Simulation summary

LuCuS2 (P2_1/c) by DFT-r2SCAN => unit cell volume 284.8 Å³, number of formula units Z 4
WMoSe4 (Amm2) by HSE06+D3 => unit cell volume (48 atoms) 972.3 Å³
Ir2Ni2Cu2AlGa5 (I4mm) by DFT-r2SCAN => unit cell volume 311.4 Å³, number of formula units Z 2
Pt2Si3 (P6_3/mmc) by SevenNet-l3i5 (machine-learned potential) => unit cell volume (10 atoms) 162.6 Å³
Ni3AgCu2 (P3m1) by DFT-PBEsol => unit cell volume (6 atoms) 70.91 Å³
Pb5Sb (R32) by SevenNet-l3i5 (machine-learned potential) => unit cell volume (hexagonal axes, 18 atoms) 563.6 Å³
BaCa3O4 (P4/mmm) by DFT-r2SCAN => unit cell volume 128.2 Å³, number of formula units Z 1
Ta2Au2In (I4/mmm) by DFT-HSE06 => unit cell volume (10 atoms) 188.1 Å³
PdTi7Ge4 (P-3m1) by MACE-MPA-0 (machine-learned potential) => unit cell volume (Z = 1) 190.2 Å³
HfMo4 (R-3m) by DFT-r2SCAN => unit cell volume (hexagonal axes, 15 atoms) 247.5 Å³
CrNi2Ir (P4/mmm) by DFT-r2SCAN => unit cell volume 47.92 Å³, number of atoms in the cell 4
FeCo2NiPd (P1) by EAM (force field) => unit cell volume (Z = 1) 60.17 Å³
CuS2 (Pa-3) by DFT-r2SCAN => unit cell volume 193.5 Å³, number of atoms in the cell 12
Cu2Sn2AsBiSb2 (C2) by HSE12s => unit cell volume 449.0 Å³, number of formula units Z 2
NaSbSe2 (C2/m) by DFT-PBEsol => unit cell volume (Z = 2) 202.4 Å³
LaZr4(CN2)2N5 (R3m) by DFT-r2SCAN => unit cell volume (hexagonal axes) 639.8 Å³, number of atoms in the cell 48
ScSbS3 (R3c) by DFT-r2SCAN => unit cell volume (hexagonal axes, Z = 6) 735.4 Å³
Ta3W5 (Im-3m) by DFT-PBEsol => unit cell volume 260.3 Å³, number of formula units Z 2
TaRhCoZn (F-43m) by rMS-RPBEl => unit cell volume 221.9 Å³, number of formula units Z 4
TiTaAl4 (Amm2) by DFT-PBEsol => unit cell volume (Z = 2) 187.9 Å³
AlGaS3 (R3c) by DFT-PBE => unit cell volume (hexagonal axes, Z = 6) 545.5 Å³
MnPb (P2_13) by DFT-HSE06 => unit cell volume (Z = 4) 190.5 Å³, volume per atom 23.81 Å³
K2ZnPbO4 (P2/m) by HISS+SOC => unit cell volume (8 atoms) 111.4 Å³, volume per atom 13.92 Å³
GdBeB (P-6m2) by DFT-r2SCAN => unit cell volume 43.59 Å³, number of atoms in the cell 3, volume per atom 14.53 Å³
Bi3Cu(PO4)3Cl (P2_1/m) by DFT-HSE06 => unit cell volume 688.0 Å³, number of atoms in the cell 40
1T-VCl2 (P-3m1) by HSE06+D3 => unit cell volume 61.83 Å³, number of formula units Z 1
Ge2S3Te (P3m1) by PBE+D3(BJ) => unit cell volume 126.4 Å³, number of formula units Z 1
Ba3SrGa4Si4 (P-6m2) by GAM => unit cell volume (12 atoms) 324.4 Å³
Rh10SnPb (C2/m) by HISS => unit cell volume 347.9 Å³, number of formula units Z 2
Au2InBi2 (P6_3/mmc) by r2SCAN+rVV10 => unit cell volume 258.1 Å³, number of atoms in the cell 10
MgPtAs (F-43m) by DFT-PBEsol => unit cell volume 221.0 Å³, number of atoms in the cell 12, volume per atom 18.42 Å³
As2Se3 (P2_1/c) by PBE+D3(BJ) => unit cell volume 478.6 Å³, number of atoms in the cell 20